Calculated properties

BaCrF6 (C2/m) | r2SCAN+U | average on-site plus induced spin moment μ<sub>s</sub> per Cr 2 μ_B
FrAcMnSe<sub>3</sub> (Cmcm, #63) | r2SCAN | average on-site plus induced spin moment μ<sub>s</sub> per Mn 4.94 μ_B
MoCrCo (Imma, #74) | r2SCAN | average on-site plus induced spin moment μ<sub>s</sub> per Cr 0.51 μ_B | average on-site plus induced spin moment μ<sub>s</sub> per Co 1.31 μ_B
KTl<sub>2</sub>TiCl<sub>6</sub> (P-1, #2) | r2SCAN+U+rVV10 | average on-site plus induced spin moment μ<sub>s</sub> per Ti 1 μ_B
C<sub>4</sub>H<sub>9</sub>CuNO<sub>3</sub> (P2<sub>1</sub>/c, #14) | r2SCAN+rVV10 | average on-site plus induced spin moment μ<sub>s</sub> per Cu 1 μ_B
MnPt<sub>3</sub>O<sub>6</sub> (Cmmm, #65) | r2SCAN+U | average on-site plus induced spin moment μ<sub>s</sub> per Mn 5 μ_B
LaMn<sub>4</sub>Al<sub>8</sub> (I4/mmm, #139) | r2SCAN (remark: With all its spins parallel, the crystal lies 9.5 meV per spin above this order in r2SCAN, which is far less than in the model. So its spins don't follow the model, and none of these values can be relied on) | average on-site plus induced spin moment μ<sub>s</sub> per Mn 2.8 μ_B
CsFe<sub>2</sub>Se<sub>3</sub> (Cmcm, #63) | r2SCAN | average on-site plus induced spin moment μ<sub>s</sub> per Fe 3.77 μ_B